Simulation summary

| Compound | Space group | Theory | Relative increase in electrical resistivity with temperature at room temperature [% per K] | Electrical resistivity at 77 K [μΩ-cm] | 300 K resistivity of a 8 nm line along the most conductive of the three axes [μΩ-cm] | Electronic mean free path λ at room temperature weighted by contribution to the current [nm] | Drude scattering time τ at room temperature [fs] | κ$_{el}$ at room temperature from the Wiedemann–Franz relation [W/(m·K)] |
|---|---|---|---|---|---|---|---|---|
| tetragonal CaAu$_{2}$Si$_{2}$ | I4/mmm | r2SCAN meta-GGA | 0.36 | 2.4 | 26 | 11 | 11 | 54 |